## BiSiTe3 (R-3)
HSE06 + SOC results
largest eigenvalue of the hole effective mass tensor: 0.38 m0
density-of-states mass m_d* for holes: 0.27 m0
effective valence band density of states (300 K): 3.5e+18 per cm³